DFT results

SnZn₄SiO₈ (I4̄) | PBEsol+D3(BJ) | calculated E_gap: 1.75 eV